Calculated properties

BaSi2TeO8 (C2/m)
functional: DFT (r2SCAN)
B_0: 70 GPa

brookite titania (Pbca, #61), F_O center, site 8c at 0.18 0.51 0.35
functional: hybrid DFT (HSE06)
remark: further charges may be stable
ε(+1/0) − E_v: 3.73 eV
E_c − ε(+1/0): 0.14 eV

AuRbS₂Se (C2/c, #15)
functional: DFT (r2SCAN)
formation energy from the elements: -0.56 eV atom⁻¹

GeNb₉Ni₄ (I4/mcm, #140), (100) facet, outermost layer a half-occupied layer of NbGe, subsurface Nb
functional: DFT (r2SCAN)
outward displacement of the outermost Nb atoms relative to the slab centre: -0.57 Å
outward displacement of the outermost Ge atoms relative to the slab centre: -0.10 Å

Ac₂Cs₂PaS₆ (C2/m, #12)
functional: hybrid DFT (HSE06)
calculated energy gap: 2.17 eV

HfLaMnO₅ (P2₁, #4)
functional: r2SCAN+U
volumetric mass density: 7.10 g/cm3
E_hull (compound itself excluded from the hull): 61 meV atom⁻¹

Mn₃NbO₁₆P₄ (P1, #1)
functional: hybrid DFT (HSE06)
calculated E_g^dir: 1.76 eV

Ag₃La (Pmmn, #59)
functional: DFT (r2SCAN)
resistivity × MFP, worst axis: 26.4 ×10⁻¹⁶ Ω m²

Mn6Co7 (R-3m)
functional: DFT (r2SCAN)
magnetic moment: 2.32 μ_B/atom

AuBa₂InO₄ (P4/mmm, #123), free carriers (electrons)
functional: HSE06+SOC
thermoelectric power at 600 K and a carrier density of 1e+18 cm⁻³: -647 μV K⁻¹
thermoelectric power at 600 K and a carrier density of 1e+19 cm⁻³: -449 μV K⁻¹
thermoelectric power at 600 K and a carrier density of 1e+20 cm⁻³: -256 μV K⁻¹
thermoelectric power at 600 K and a carrier density of 1e+21 cm⁻³: -91 μV K⁻¹

Zn on O-terminated diamond(110)
functional: DFT (r2SCAN)
interfacial energy γ: 0.57 J/m^2

GaMg₂Rh₄Ti (P4/mmm, #123)
functional: DFT (r2SCAN)
C11: 296 GPa
C12: 112 GPa
C13: 119 GPa
C33: 290 GPa
C44: 84.6 GPa
C66: 93.7 GPa

Ba₂FeO₆Os (R3̄m, #166)
functional: r2SCAN+U
avg. Bader vol. (Ba): 21.9 Å^3
avg. Bader vol. (Fe): 7.7 Å^3
avg. Bader vol. (Os): 10.3 Å^3
avg. Bader vol. (O): 12.5 Å^3

Tl2MgSnSe4 (I-42m)
functional: r2SCAN+rVV10
B_0: 31 GPa

Al₄GdMo₂ (I4/mmm, #139)
functional: DFT (r2SCAN)
resistivity × MFP, worst axis: 23.8 ×10⁻¹⁶ Ω m²
degree of spin polarization of the current: -7 %

CoCu₅ (C2/m, #12)
functional: DFT (r2SCAN)
volume per atom: 11.4 A^3/atom

AgCsSSe₂Zr (P2₁/m, #11)
functional: r2SCAN+rVV10
avg. Bader vol. (Cs): 36.5 Å^3
avg. Bader vol. (Ag): 19.0 Å^3
avg. Bader vol. (Zr): 13.4 Å^3
avg. Bader vol. (Se): 33.3 Å^3
avg. Bader vol. (S): 28.3 Å^3

BaCu₄O₁₆SrV₄ (I4̄2d, #122)
functional: DFT (r2SCAN)
energy above the convex hull: 8 meV atom⁻¹
cohesive energy E_c: 5.41 eV atom⁻¹
volumetric mass density: 4.76 g/cm3

Al5PBi2Sb2 (R3m), +1.6% biaxial strain in the (0001) plane, other dimensions held
functional: SCAN
remark: doubtful: the gap is so narrow that the bands may be crossed or inverted
calculated smallest direct gap: 0.030 eV

MnAlSi (Pnma)
functional: DFT (r2SCAN)
volume per atom: 11.8 A^3/atom

barium metaniobate (C2/m, #12)
functional: DFT (r2SCAN)
Γ-point frequency of the computational cell's topmost phonon branch: 850.0 cm⁻¹

Fe₈Nb₃Sn (P3m1, #156)
functional: r2SCAN+SOC
orbital moment of Sn for c-axis magnetisation: 0.003 μ_B

Tl6WCl12 (R-3)
functional: r2SCAN+rVV10
energy above the convex hull: 75 meV atom⁻¹
cohesive energy E_c: 3.12 eV atom⁻¹
volumetric mass density: 5.39 g/cm3
formation enthalpy with spin-orbit coupling: -1.054 eV atom⁻¹

AlFeIrTa (F4̄3m, #216)
functional: mBEEF
magnetic moment: 0.25 μ_B/atom